Computed values

EAM (force field) run on Al2 Ta3 Ti3 (No. 155) finished: unit cell volume (hexagonal axes, 24 atoms) = 442.1 Å³
r2SCAN meta-GGA run on Al1 In1 Mg6 (No. 38) finished: unit cell volume = 345.2 Å³, number of formula units Z = 2
HSE06 hybrid DFT run on Gd3 Mg1 O1 (No. 166) finished: unit-cell volume (hexagonal axes) = 352.5 Å³, number of atoms in the cell = 15
DFT (PBEsol) run on Pd9 Si2 (No. 62) finished: cell volume (Z = 4) = 627.0 Å³, volume per atom = 14.25 Å³
PET-OMAD-S (machine-learned potential) run on Pd1 Pt2 Si1 (No. 26) (remark: doubtful: the cell's symmetry or starting geometry may have kept it from a lower structure) finished: cell volume = 116.9 Å³, number of atoms in the cell = 8
r2SCAN meta-GGA run on C1 Ti2 (No. 63) finished: unit cell volume (Z = 4) = 157.6 Å³, volume per atom = 13.14 Å³
r2SCAN meta-GGA run on Al1 H6 Li2 Na1 (No. 14) finished: volume of the unit cell = 188.8 Å³, number of formula units Z = 2
r²SCAN+rVV10 run on C7H6N4O4 (P-1) finished: unit cell volume = 393.1 Å³, number of atoms in the cell = 42, volume per atom = 9.360 Å³
DFT (PBEsol) run on F6 Hg2 K1 (No. 155) finished: unit-cell volume (hexagonal axes, 27 atoms) = 492.8 Å³, volume per atom = 18.25 Å³
r2SCAN meta-GGA run on Ca3 Ga6 Pt5 (No. 59) finished: unit cell volume = 508.2 Å³, number of formula units Z = 2
r2SCAN meta-GGA run on C4 Hf1 Ti5 (No. 156) finished: cell volume = 127.7 Å³, number of formula units Z = 1
r2SCAN meta-GGA run on Cl1 In1 (No. 225) finished: volume of the conventional unit cell (Z = 4) = 260.5 Å³
DFT (PBE) run on Fe2 Ge3 Rh3 (No. 55) finished: volume of the conventional unit cell = 219.4 Å³, number of formula units Z = 2
DFT (PBEsol) run on Ge3 Ti5 Zr1 (No. 38) finished: volume of the unit cell = 299.4 Å³, number of formula units Z = 2, volume per atom = 16.64 Å³
r²SCAN+U+rVV10 run on Cs3Mo2HBr8 (Cm) finished: cell volume (Z = 2) = 920.1 Å³, volume per atom = 32.86 Å³
r2SCAN meta-GGA run on Ca2 Rh5 Si4 (No. 69) finished: cell volume V = 748.9 Å³, number of atoms in the cell = 44, volume per atom = 17.02 Å³